Within r2SCAN+SOC, SnHg3ZnTe5 (R3m, No. 160) is found to have a conventional cell volume (hexagonal axes) of 1072 Å³ and a number of formula units Z of 3.

BeGaAlTiO6 (Cm, No. 8) was studied in DFT (PBEsol), where its unit cell volume equals 184.6 Å³ and its number of atoms in the cell equals 20.

Within SevenNet-0 (machine-learned potential), ZrNiGe (P63mc, No. 186) is found to have a unit cell volume (6 atoms) of 96.36 Å³ and a volume per atom of 16.06 Å³.

Within DFT (r2SCAN), La6Cu5Al (Cmmm, No. 65) is found to have a volume of the unit cell of 592.8 Å³, a number of atoms in the cell of 24 and a volume per atom of 24.70 Å³.

Ge5Te3 (R-3m, No. 166) was studied in r2SCAN+rVV10, where its cell volume V (hexagonal axes) equals 571.7 Å³ and its number of formula units Z equals 3.

Within hybrid DFT (HSE06), BaSrPb2S4 (P2/m, No. 10) is found to have a unit cell volume of 227.5 Å³ and a number of formula units Z of 1.

CsRb3F8 (Immm, No. 71) was studied in r2SCAN+SOC, where its unit cell volume equals 462.0 Å³ and its number of formula units Z equals 2.

TiNb2B4 (Immm, No. 71) was studied in DFT (PBEsol), where its unit cell volume (Z = 2) equals 140.3 Å³ and its volume per atom equals 10.02 Å³.

zinc-blende AlP (F-43m) was studied in DFT (r2SCAN), where its cell volume (Z = 4) equals 164.5 Å³ and its volume per atom equals 20.56 Å³.

Within GFN1-xTB (tight binding), PbGe15 (P3m1) is found to have a unit-cell volume of 404.1 Å³ and a number of atoms in the cell of 16.

Mg3Sc4Al (P4/mmm, No. 123) was studied in hybrid DFT (HSE06), where its cell volume (8 atoms) equals 177.4 Å³.

WCo2 (Fd-3m) was studied in SevenNet-l3i5 (machine-learned potential), where its conventional cell volume equals 292.0 Å³ and its number of atoms in the cell equals 24.

Ca2La4Sn2CN (I4/mmm, No. 139) was studied in DFT (PBEsol), where its unit cell volume equals 512.3 Å³, its number of formula units Z equals 2 and its volume per atom equals 25.62 Å³.

Within MACE-MPA-0 (machine-learned potential), Mg5ZnO6 (P-3m1, No. 164) is found to have a cell volume (Z = 1) of 116.8 Å³.

RbZn2BO3Cl2 (R32) was studied in DFT (LDA), where its unit cell volume (hexagonal axes) equals 545.4 Å³ and its number of atoms in the cell equals 27.

Ag2CdGeSe4 (Fmm2) was studied in PBE+D3(BJ), where its volume of the conventional unit cell (Z = 4) equals 842.7 Å³.

Within DFT (r2SCAN), RbKMgSnTe4 (I222, No. 23) is found to have a cell volume V of 577.0 Å³ and a number of atoms in the cell of 16.

LaThTe6 (Amm2) was studied in vdW-DF3-opt2, where its unit cell volume (16 atoms) equals 505.8 Å³ and its volume per atom equals 31.61 Å³.

CdPbBr6 (R-3) was studied in DFT (r2SCAN), where its unit cell volume (hexagonal axes) equals 752.5 Å³ and its number of formula units Z equals 3.

Within DFT (r2SCAN), Hf4NiPd7Al4 (P-43m, No. 215) is found to have a volume of the conventional unit cell of 255.7 Å³ and a number of formula units Z of 1.

InGaAsI (P-6m2, No. 187) was studied in rev-vdW-DF2, where its unit cell volume (8 atoms) equals 279.4 Å³.

Within DFT (r2SCAN), Ca4N2BrI (R-3m, No. 166) is found to have a unit cell volume (hexagonal axes) of 520.0 Å³ and a number of atoms in the cell of 24.

Within PBE+D3, SnSe2 (Ibam, No. 72) is found to have a cell volume (Z = 4) of 398.2 Å³ and a volume per atom of 33.18 Å³.

Within SevenNet-0 (machine-learned potential), Sm2NbVO8 (I-4, No. 82) is found to have a conventional cell volume of 316.6 Å³, a number of formula units Z of 2 and a volume per atom of 13.19 Å³.

CdN4H8Cl2 (C2/m, No. 12) was studied in PET-OMat-S+D3(BJ) (machine-learned potential), where its volume of the unit cell (30 atoms) equals 307.3 Å³.

Within rSCAN, AlB2-type NbB2 is found to have a volume of the conventional unit cell of 27.61 Å³, a number of formula units Z of 1 and a volume per atom of 9.204 Å³.

Within DFT (LDA), GaAl2BP4 (Pm) is found to have a unit cell volume of 140.6 Å³, a number of atoms in the cell of 8 and a volume per atom of 17.57 Å³.

Within PET-OMAD-S (machine-learned potential), beta-Nb2C (P-31m) is found to have a conventional cell volume (9 atoms) of 124.0 Å³ and a volume per atom of 13.78 Å³.

rhombohedral YOF (R-3m) was studied in DFT (PBE), where its unit cell volume (hexagonal axes) equals 242.8 Å³, its number of atoms in the cell equals 18 and its volume per atom equals 13.49 Å³.

matlockite-type YOCl was studied in DFT (PBE), where its volume of the unit cell equals 103.3 Å³ and its number of atoms in the cell equals 6.

cubic CrN was studied in revPBE (remark: not the ground state; doubtful), where its cell volume V equals 73.32 Å³, its number of formula units Z equals 4 and its volume per atom equals 9.165 Å³.

Sc4InN5 (R-3m, No. 166) was studied in PET-MAD-S 1.6 (machine-learned potential), where its unit cell volume (hexagonal axes, 30 atoms) equals 345.3 Å³.